- cubic strontium fluoride (space group Fm3̄m, cubic): r2SCAN stiffness coefficient c11 128 GPa, stiffness coefficient c12 47.9 GPa, stiffness coefficient c44 32.9 GPa [measured: C11 124 GPa (single crystal), C12 43.05 GPa (fluorite, single crystal, 300 K, ultrasonic), C44 31.28 GPa (fluorite, single crystal, 300 K, ultrasonic)]
- C₁₃H₁₁BrO₂ (space group P2₁, monoclinic): r2SCAN+rVV10 stiffness coefficient c44 2.8 GPa, stiffness coefficient c55 12.5 GPa, stiffness coefficient c66 4.4 GPa, stiffness coefficient c15 0.6 GPa, stiffness coefficient c25 -0.3 GPa, stiffness coefficient c35 12.6 GPa